{"formula": "NiP2O7", "sg": "P-1", "xc": "r2SCAN+U shifted to the HSE06 gap", "refractive index at 589 nm (at 4° from a)": 1.44, "refractive index at 589 nm (at 29° from c)": 1.83, "refractive index at 589 nm (at 10° from b)": 1.83}
{"formula": "foordite SnNb₂O₆", "case": "point defect Oᵢ, growth conditions most conducive to defect formation", "xc": "r2SCAN with HSE06 band edges", "remark": "further charges may be stable", "formation energy with Fermi level at valence band top (charge 0) [eV]": 1.88, "formation energy with Fermi level at valence band top (charge -2) [eV]": 4.94}
{"formula": "TmCrO3", "sg": "Pnma", "xc": "r2SCAN+U", "rms displacement at 298 K (Tm, a) [Å]": 0.056, "rms displacement at 298 K (Tm, b) [Å]": 0.066, "rms displacement at 298 K (Tm, c) [Å]": 0.063, "rms displacement at 298 K (Cr, a) [Å]": 0.051, "rms displacement at 298 K (Cr, b) [Å]": 0.052, "rms displacement at 298 K (Cr, c) [Å]": 0.053}
{"formula": "SrLaGe₄", "sg": "I-4m2", "xc": "r2SCAN meta-GGA", "field gradient Vzz (Sr) [×10²¹ V/m²]": -1.32, "field gradient's asymmetry (Sr)": 0.00, "quadrupole coupling size (Sr) [MHz]": 9.77, "highest NQR line (Sr) [MHz]": 1.63, "field gradient Vzz (La) [×10²¹ V/m²]": -2.68, "field gradient's asymmetry (La)": 0.00}
{"formula": "SrAlSi", "sg": "P-6m2", "xc": "r2SCAN meta-GGA", "plasma energy [eV]": 4.0, "root mean square Fermi speed [×10⁶ m/s]": 0.63, "coupling weighted logarithmic mean phonon energy [meV]": 14, "coupling weighted root mean square phonon energy [meV]": 18, "lambda times mean square phonon energy [meV²]": 240, "phonon energy below which half of lambda lies [meV]": 13}
{"formula": "CsCl-type CsBr", "case": "V_Cs migration, 1- charge state", "xc": "r2SCAN meta-GGA", "remark": "not checked against measurements", "migration barrier (one hop, over the shortest distance, 4.33 Å) [eV]": 0.41}
{"formula": "Ir3Si4", "sg": "Pnma", "xc": "r2SCAN meta-GGA", "rms displacement at 298 K (Ir, a) [Å]": 0.054, "rms displacement at 298 K (Ir, b) [Å]": 0.062, "rms displacement at 298 K (Ir, c) [Å]": 0.055, "rms displacement at 298 K (Si, a) [Å]": 0.062, "rms displacement at 298 K (Si, b) [Å]": 0.063, "rms displacement at 298 K (Si, c) [Å]": 0.065}
{"formula": "AgIn₁₂Bi₆", "sg": "R-3", "xc": "r2SCAN+rVV10", "calculated band gap [eV]": 0.0}
{"formula": "WPdPt₂", "sg": "P4/mmm", "xc": "r2SCAN meta-GGA", "elastic constant (C11) [GPa]": 407, "elastic constant (C12) [GPa]": 141, "elastic constant (C13) [GPa]": 202, "elastic constant (C33) [GPa]": 354, "elastic constant (C44) [GPa]": 110, "elastic constant (C66) [GPa]": 71.1}
{"formula": "delafossite CuAlO2", "sg": "R-3m", "case": "Mg on Cu's site", "xc": "HSE06 hybrid DFT", "transition level above valence band (+1/0) [eV]": 2.50, "transition level below conduction band (+1/0) [eV]": 0.99, "transition level above valence band (0/-1) [eV]": 3.22, "transition level below conduction band (0/-1) [eV]": 0.26}
{"formula": "Zr₂Ta₂Rh", "sg": "I4/mmm", "xc": "r2SCAN meta-GGA", "field gradient Vzz (Zr) [×10²¹ V/m²]": -1.43, "field gradient's asymmetry (Zr)": 0.00, "quadrupole coupling size (Zr) [MHz]": 6.10, "highest NQR line (Zr) [MHz]": 1.83, "field gradient Vzz (Ta) [×10²¹ V/m²]": 20.6, "field gradient's asymmetry (Ta)": 0.00}
{"formula": "Sr₂RuH₆", "sg": "Fm-3m", "case": "(001) plane strained biaxially by +3%", "xc": "r2SCAN meta-GGA", "remark": "without LO-TO splitting", "highest zone-center phonon [cm⁻¹]": 1770}
{"formula": "BaPb₃Te₄", "sg": "Cmmm", "xc": "PET-OMAD-S (machine-learned potential)", "lowest optical phonon at the zone centre (negative if imaginary) [cm⁻¹]": 12.99}
{"formula": "C₃₆H₄₂Cr", "sg": "C2", "xc": "r2SCAN+rVV10 shifted to the HSE06 gap", "refractive index at long wavelengths": 1.82, "electronic permittivity": 3.30, "refractive index at 589 nm": 1.89, "birefringence at long wavelengths": 0.166, "birefringence at 589 nm": 0.226, "Abbe number": 12}
{"formula": "WC-type MoN", "sg": "P-6m2", "case": "applied [11-20]–[0001] shear of +3.6%", "xc": "PET-OMat-S (machine-learned potential)", "energy relative to the unstrained cell [meV/atom]": 4.457, "shear stress [GPa]": 3.847}
{"formula": "In₂Al₄N₃As₃", "sg": "P3m1", "xc": "MACE-MPA-0 (machine-learned potential)", "volume [Å³ per atom]": 18}